{"formula": "YCu4Si3", "sg": "P4/mmm, No. 123", "xc": "r²SCAN", "Im ε_inter at ħω = 3 eV": 13, "Im ε_inter at ħω = 5 eV": 8.6}
{"formula": "YNiSi", "sg": "Pnma, No. 62", "xc": "r²SCAN", "Im ε_inter at ħω = 0.5 eV": 38, "Im ε_inter at ħω = 0.75 eV": 18, "Im ε_inter at ħω = 1 eV": 15, "Im ε_inter at ħω = 1.25 eV": 20, "Im ε_inter at ħω = 1.5 eV": 17, "Im ε_inter at ħω = 2 eV": 16}
{"formula": "Hf2Nb2Al3", "sg": "P6/mmm, No. 191", "xc": "r²SCAN", "Im ε_inter at ħω = 3 eV": 12, "Im ε_inter at ħω = 5 eV": 8.8}
{"formula": "Sr3Sn4Bi", "sg": "I4/mcm, No. 140", "xc": "r²SCAN", "Im ε_inter at ħω = 3 eV": 12, "Im ε_inter at ħω = 5 eV": 6.1}
{"formula": "Mg2AuGa2", "sg": "C2/m, No. 12", "xc": "r²SCAN", "Im ε_inter at ħω = 3 eV": 14, "Im ε_inter at ħω = 5 eV": 3.2}
{"formula": "TiFe6Sn6", "sg": "P6/mmm, No. 191", "xc": "r²SCAN", "Im ε_inter at ħω = 0.5 eV": 66, "Im ε_inter at ħω = 0.75 eV": 53, "Im ε_inter at ħω = 1 eV": 38, "Im ε_inter at ħω = 1.25 eV": 33, "Im ε_inter at ħω = 1.5 eV": 29, "Im ε_inter at ħω = 2 eV": 29}
{"formula": "Co2ZnGa", "sg": "P4/mmm", "xc": "r²SCAN", "Im ε_inter at ħω = 0.5 eV": 24, "Im ε_inter at ħω = 0.75 eV": 32, "Im ε_inter at ħω = 1 eV": 31, "Im ε_inter at ħω = 1.25 eV": 28, "Im ε_inter at ħω = 1.5 eV": 27, "Im ε_inter at ħω = 2 eV": 19}
{"formula": "Y3Pd5Al", "sg": "Imma", "xc": "r²SCAN", "Im ε_inter at ħω = 3 eV": 10, "Im ε_inter at ħω = 5 eV": 6.3}
{"formula": "Y4Zn3Sn", "sg": "R-3m, No. 166", "xc": "r²SCAN", "Im ε_inter at ħω = 0.5 eV": 29, "Im ε_inter at ħω = 0.75 eV": 23, "Im ε_inter at ħω = 1 eV": 17, "Im ε_inter at ħω = 1.25 eV": 27, "Im ε_inter at ħω = 1.5 eV": 26, "Im ε_inter at ħω = 2 eV": 24}
{"formula": "AmZnSbO", "sg": "P4/nmm, No. 129", "xc": "r²SCAN", "Im ε_inter at ħω = 0.5 eV": 38, "Im ε_inter at ħω = 0.75 eV": 15, "Im ε_inter at ħω = 1 eV": 6.7, "Im ε_inter at ħω = 1.25 eV": 3.6, "Im ε_inter at ħω = 1.5 eV": 3.2, "Im ε_inter at ħω = 2 eV": 4.6}
{"formula": "Pd5AlSn", "sg": "P4/mmm, No. 123", "xc": "r²SCAN", "Im ε_inter at ħω = 0.5 eV": 21, "Im ε_inter at ħω = 0.75 eV": 17, "Im ε_inter at ħω = 1 eV": 25, "Im ε_inter at ħω = 1.25 eV": 41, "Im ε_inter at ħω = 1.5 eV": 35, "Im ε_inter at ħω = 2 eV": 25}
{"formula": "HfCuZn11", "sg": "C2/m, No. 12", "xc": "r²SCAN", "Im ε_inter at ħω = 0.5 eV": 74, "Im ε_inter at ħω = 0.75 eV": 56, "Im ε_inter at ħω = 1 eV": 44, "Im ε_inter at ħω = 1.25 eV": 30, "Im ε_inter at ħω = 1.5 eV": 24, "Im ε_inter at ħω = 2 eV": 24}
{"formula": "Y4GeBiTe2", "sg": "P2/m, No. 10", "xc": "r²SCAN+rVV10", "Im ε_inter at ħω = 3 eV": 8.0, "Im ε_inter at ħω = 5 eV": 10}
{"formula": "La6PtSe2S3", "sg": "C2/m, No. 12", "xc": "r²SCAN+rVV10", "Im ε_inter at ħω = 0.5 eV": 56, "Im ε_inter at ħω = 0.75 eV": 34, "Im ε_inter at ħω = 1 eV": 27, "Im ε_inter at ħω = 1.25 eV": 15, "Im ε_inter at ħω = 1.5 eV": 6.7, "Im ε_inter at ħω = 2 eV": 3.0}
{"formula": "Hf2Ru5AlB2", "sg": "P4/mbm, No. 127", "xc": "r²SCAN", "Im ε_inter at ħω = 0.5 eV": 58, "Im ε_inter at ħω = 0.75 eV": 43, "Im ε_inter at ħω = 1 eV": 27, "Im ε_inter at ħω = 1.25 eV": 19, "Im ε_inter at ħω = 1.5 eV": 15, "Im ε_inter at ħω = 2 eV": 13}
{"formula": "Ti2NbPd", "sg": "P4/mmm, No. 123", "xc": "r²SCAN", "Im ε_inter at ħω = 3 eV": 16, "Im ε_inter at ħω = 5 eV": 10}
{"formula": "Zr5Al", "sg": "P-62m, No. 189", "xc": "r²SCAN", "Im ε_inter at ħω = 3 eV": 17, "Im ε_inter at ħω = 5 eV": 7.6}
{"formula": "Sm2Pd2Pb", "sg": "P4/mbm, No. 127", "xc": "r²SCAN", "Im ε_inter at ħω = 3 eV": 16, "Im ε_inter at ħω = 5 eV": 6.9}
{"formula": "Rh3Sn", "sg": "I4/mmm, No. 139", "xc": "r²SCAN", "Im ε_inter at ħω = 0.5 eV": 64, "Im ε_inter at ħω = 0.75 eV": 45, "Im ε_inter at ħω = 1 eV": 41, "Im ε_inter at ħω = 1.25 eV": 47, "Im ε_inter at ħω = 1.5 eV": 43, "Im ε_inter at ħω = 2 eV": 36}
{"formula": "WPt3Zn2", "sg": "P4/mmm, No. 123", "xc": "r²SCAN", "Im ε_inter at ħω = 0.5 eV": 44, "Im ε_inter at ħω = 0.75 eV": 35, "Im ε_inter at ħω = 1 eV": 32, "Im ε_inter at ħω = 1.25 eV": 30, "Im ε_inter at ħω = 1.5 eV": 32, "Im ε_inter at ħω = 2 eV": 23}
{"formula": "PdPtSi", "sg": "P-62m, No. 189", "xc": "r²SCAN", "Im ε_inter at ħω = 0.5 eV": 25, "Im ε_inter at ħω = 0.75 eV": 7.1, "Im ε_inter at ħω = 1 eV": 14, "Im ε_inter at ħω = 1.25 eV": 29, "Im ε_inter at ħω = 1.5 eV": 32, "Im ε_inter at ħω = 2 eV": 22}
{"formula": "Ca2NiIr3Sb4", "sg": "P-4m2, No. 115", "xc": "r²SCAN", "Im ε_inter at ħω = 3 eV": 7.2, "Im ε_inter at ħω = 5 eV": 8.3}
{"formula": "ZrTi2AuC", "sg": "P4/mmm, No. 123", "xc": "r²SCAN", "Im ε_inter at ħω = 0.5 eV": 19, "Im ε_inter at ħω = 0.75 eV": 18, "Im ε_inter at ħω = 1 eV": 21, "Im ε_inter at ħω = 1.25 eV": 21, "Im ε_inter at ħω = 1.5 eV": 24, "Im ε_inter at ħω = 2 eV": 21}
{"formula": "Y2Ir5InB2", "sg": "P4/mbm, No. 127", "xc": "r²SCAN", "Im ε_inter at ħω = 3 eV": 13, "Im ε_inter at ħω = 5 eV": 11}